SrAlSiH (P3m1) / GGA-PBEsol / G_VRH: 43.56 GPa / isotropic Young's modulus in the Voigt–Reuss–Hill (VRH) scheme: 103.3 GPa / elastic stiffness constant C11: 152.2 GPa / elastic stiffness constant C12: 42.19 GPa / elastic stiffness constant C13: 25.08 GPa
Ge5MoSiW2 (C2) / PET-MAD-S 1.6 (machine-learned potential) / G_VRH: 121.9 GPa / isotropic Young's modulus in the Voigt–Reuss–Hill (VRH) scheme: 296.2 GPa / highest Γ-point phonon frequency of the simulation cell: 356.0 1/cm / mixing enthalpy with respect to C222 W2MoSi6 and C222 W2MoGe6: 16.53 meV atom⁻¹